First-principles data

We ran r2SCAN on BaBr2F8 in I-4 and found that its electrons per atom (filled shells, Ba 5p) is 6.0, its band centre from the valence band top (filled shells, Ba 5p) is -9.99 eV, its electrons per atom (filled shells, Br 4p) is 3.3, its band centre from the valence band top (filled shells, Br 4p) is -3.84 eV, its electrons per atom (filled shells, F 2p) is 5.5 and its band centre from the valence band top (filled shells, F 2p) is -3.03 eV.
We ran r2SCAN on YScMg14 in P4/mmm and found that its electrons per atom (filled shells, Y 4d) is 3.2, its band centre from the Fermi level (filled shells, Y 4d) is -1.26 eV, its electrons per atom (filled shells, Sc 3d) is 2.4 and its band centre from the Fermi level (filled shells, Sc 3d) is -0.98 eV.
We ran r2SCAN on Nb14SnSb in Cmmm and found that its electrons per atom (filled shells, Nb 4d) is 4.3, its band centre from the Fermi level (filled shells, Nb 4d) is -1.75 eV, its electrons per atom (filled shells, Sn 5s) is 1.2, its band centre from the Fermi level (filled shells, Sn 5s) is -8.48 eV, its electrons per atom (filled shells, Sn 5p) is 2.8 and its band centre from the Fermi level (filled shells, Sn 5p) is -3.38 eV.
When CsKSiSe2S in C2/m is calculated with r2SCAN+rVV10, the electrons per atom (filled shells, Cs 5p) is 6.0, the band centre from the valence band top (filled shells, Cs 5p) is -7.68 eV, the electrons per atom (filled shells, K 3p) is 6.0, the band centre from the valence band top (filled shells, K 3p) is -13.16 eV, the electrons per atom (filled shells, Si 3p) is 2.2 and the electrons per atom (filled shells, Se 4p) is 4.9.
We ran r2SCAN on Ca2Ni3RhSn4 in P-4m2 and found that its electrons per atom (filled shells, Ni 3d) is 9.0, its band centre from the Fermi level (filled shells, Ni 3d) is -1.80 eV, its electrons per atom (filled shells, Rh 4d) is 8.5, its band centre from the Fermi level (filled shells, Rh 4d) is -2.51 eV, its electrons per atom (filled shells, Sn 5s) is 1.5 and its band centre from the Fermi level (filled shells, Sn 5s) is -7.76 eV.
We ran r2SCAN on LaMo2B6 in Immm and found that its electrons per atom (filled shells, La 5d) is 2.0, its band centre from the Fermi level (filled shells, La 5d) is -3.72 eV, its electrons per atom (filled shells, La 4f) is 0.3, its band centre from the Fermi level (filled shells, La 4f) is -1.68 eV, its electrons per atom (filled shells, Mo 4d) is 5.0 and its band centre from the Fermi level (filled shells, Mo 4d) is -3.72 eV.
When Cu2AsS3 in Cmc21 is calculated with r2SCAN, the electrons per atom (filled shells, Cu 3d) is 9.6, the band centre from the Fermi level (filled shells, Cu 3d) is -2.31 eV, the electrons per atom (filled shells, As 4s) is 1.8, the band centre from the Fermi level (filled shells, As 4s) is -10.85 eV, the electrons per atom (filled shells, As 4p) is 2.8 and the electrons per atom (filled shells, S 3p) is 4.7.
We ran r2SCAN on Zr2Zn3Ga3 in Pmmm and found that its electrons per atom (filled shells, Ga 4p) is 2.5 and its band centre from the Fermi level (filled shells, Ga 4p) is -3.42 eV.
When La2PdPt4Ga3 in P-4m2 is calculated with r2SCAN, the electrons per atom (filled shells, Pt 5d) is 8.9, the band centre from the Fermi level (filled shells, Pt 5d) is -3.62 eV, the electrons per atom (filled shells, Ga 4s) is 1.2, the band centre from the Fermi level (filled shells, Ga 4s) is -6.87 eV, the electrons per atom (filled shells, Ga 4p) is 2.1 and the band centre from the Fermi level (filled shells, Ga 4p) is -3.40 eV.
We ran r2SCAN on Y3Sc2Mg3 in Immm and found that its electrons per atom (filled shells, Y 4d) is 2.4, its band centre from the Fermi level (filled shells, Y 4d) is -1.03 eV, its electrons per atom (filled shells, Sc 3d) is 1.8 and its band centre from the Fermi level (filled shells, Sc 3d) is -0.73 eV.
We ran r2SCAN+rVV10 on YSb3Te6 in P21/m and found that its electrons per atom (filled shells, Y 4d) is 1.9, its electrons per atom (filled shells, Sb 5s) is 1.9, its band centre from the valence band top (filled shells, Sb 5s) is -9.17 eV, its electrons per atom (filled shells, Sb 5p) is 2.7, its electrons per atom (filled shells, Te 5s) is 1.8 and its band centre from the valence band top (filled shells, Te 5s) is -11.27 eV.
When NH4La(C2O4)2 in P21/c is calculated with r2SCAN+rVV10, the electrons per atom (filled shells, N 2p) is 4.2, the band centre from the valence band top (filled shells, N 2p) is -7.10 eV, the electrons per atom (filled shells, H 1s) is 0.5, the band centre from the valence band top (filled shells, H 1s) is -7.21 eV, the electrons per atom (filled shells, La 5d) is 1.1 and the band centre from the valence band top (filled shells, La 5d) is -3.83 eV.
We ran r2SCAN on SrCa2Zn6 in P6/mmm and found that its electrons per atom (filled shells, Zn 3d) is 10 and its band centre from the Fermi level (filled shells, Zn 3d) is -7.33 eV.
When Sc2RuZn4 in P4/nmm is calculated with r2SCAN, the electrons per atom (filled shells, Sc 3d) is 2.2, the band centre from the Fermi level (filled shells, Sc 3d) is -1.98 eV, the electrons per atom (filled shells, Ru 4d) is 7.9, the band centre from the Fermi level (filled shells, Ru 4d) is -2.14 eV, the electrons per atom (filled shells, Zn 3d) is 9.9 and the band centre from the Fermi level (filled shells, Zn 3d) is -7.44 eV.
We ran r2SCAN on SrMg6Zn2 in P4/mmm and found that its electrons per atom (filled shells, Zn 3d) is 10 and its band centre from the Fermi level (filled shells, Zn 3d) is -7.34 eV.
We ran r2SCAN on Ca3RhGa3Ge2 in P-62m and found that its electrons per atom (filled shells, Ge 4s) is 1.5, its band centre from the Fermi level (filled shells, Ge 4s) is -8.16 eV, its electrons per atom (filled shells, Ge 4p) is 3.5 and its band centre from the Fermi level (filled shells, Ge 4p) is -2.02 eV.
We ran r2SCAN+rVV10 on Mn3CrSe8 in R-3m and found that its electrons per atom (filled shells, Mn 3d) is 5.3, its band centre from the Fermi level (filled shells, Mn 3d) is -3.46 eV, its electrons per atom (filled shells, Cr 3d) is 4.8, its band centre from the Fermi level (filled shells, Cr 3d) is -2.13 eV, its electrons per atom (filled shells, Se 4p) is 4.5 and its band centre from the Fermi level (filled shells, Se 4p) is -2.97 eV.
When V2Ru3 in I4/mmm is calculated with r2SCAN, the electrons per atom (filled shells, V 3d) is 3.8, the band centre from the Fermi level (filled shells, V 3d) is -3.00 eV, the electrons per atom (filled shells, Ru 4d) is 7.3 and the band centre from the Fermi level (filled shells, Ru 4d) is -3.28 eV.
We ran r2SCAN on V4ZnGaN2 in P-6m2 and found that its electrons per atom (filled shells, Ga 4p) is 2.3, its band centre from the Fermi level (filled shells, Ga 4p) is -3.83 eV, its electrons per atom (filled shells, N 2p) is 4.1 and its band centre from the Fermi level (filled shells, N 2p) is -6.50 eV.
When Y5Al4 in C2/m is calculated with r2SCAN, the electrons per atom (filled shells, Y 4d) is 2.0, the band centre from the Fermi level (filled shells, Y 4d) is -1.33 eV, the electrons per atom (filled shells, Al 3p) is 2.5 and the band centre from the Fermi level (filled shells, Al 3p) is -1.68 eV.
We ran r2SCAN on La2ScAgO in P4/mmm and found that its electrons per atom (filled shells, Ag 4d) is 9.7, its band centre from the Fermi level (filled shells, Ag 4d) is -4.74 eV, its electrons per atom (filled shells, O 2p) is 4.8 and its band centre from the Fermi level (filled shells, O 2p) is -5.92 eV.
When KTl2SnBr6 in P21/c is calculated with r2SCAN+rVV10, the electrons per atom (filled shells, K 3p) is 6.0, the band centre from the valence band top (filled shells, K 3p) is -13.35 eV, the electrons per atom (filled shells, Tl 6s) is 2.0, the band centre from the valence band top (filled shells, Tl 6s) is -4.34 eV, the electrons per atom (filled shells, Tl 6p) is 0.8 and the electrons per atom (filled shells, Sn 5s) is 1.6.
When Y2ScCu4Ge2Si2 in Immm is calculated with r2SCAN, the electrons per atom (filled shells, Ge 4s) is 1.4, the band centre from the Fermi level (filled shells, Ge 4s) is -8.90 eV, the electrons per atom (filled shells, Ge 4p) is 3.2, the band centre from the Fermi level (filled shells, Ge 4p) is -2.82 eV, the electrons per atom (filled shells, Si 3p) is 3.4 and the band centre from the Fermi level (filled shells, Si 3p) is -3.22 eV.
We ran r2SCAN on CaGe2F6 in C2/c and found that its electrons per atom (filled shells, Ge 4s) is 1.6, its band centre from the valence band top (filled shells, Ge 4s) is -3.72 eV, its electrons per atom (filled shells, Ge 4p) is 1.0, its band centre from the valence band top (filled shells, Ge 4p) is -3.21 eV, its electrons per atom (filled shells, F 2p) is 5.6 and its band centre from the valence band top (filled shells, F 2p) is -4.04 eV.